DFT results

BaTcP (No. 129) | PBEsol | mean atomic volume 26.7 Å^3/atom
FeF4 (iron(IV) fluoride) (No. 113) | r2SCAN+U | mean atomic volume 12.4 Å^3/atom
SbClF2 (No. 11) | r2SCAN+D3 | mean atomic volume 20.2 Å^3/atom
Ti2CuAg (No. 123) | PET-OMAD-S (machine-learned potential) | mean atomic volume 14.9 Å^3/atom
Pd6In2B (Fm-3m) | r2SCAN | mean atomic volume 15.1 Å^3/atom
La4Fe3O12 (No. 2) | r2SCAN | mean atomic volume 12.3 Å^3/atom
Pd4Ag2P (No. 123) | PBEsol | mean atomic volume 15.2 Å^3/atom
RbTaO3 (rubidium tantalate) (No. 12) | r2SCAN | mean atomic volume 17.0 Å^3/atom